DFT results

calcium indium arsenide (CaInAs) in P4/nmm | r2SCAN+rVV10 | DOS-weighted average of E − EF over occupied As 4p states: -1.50 eV
FeRhIr4 in Pmmm | r²SCAN | Fermi-level density of states: 0.90 per eV per atom
CrF3 in C2/m | HSE06 | calculated band gap: 5.30 eV
beta-Si3N4, N vacancy adjacent to the H interstitial | HSE06 (remark: the host may rearrange around v_N–H_i(0)) | defect magnetic moment μ in the q = 0 state: 0 μ_B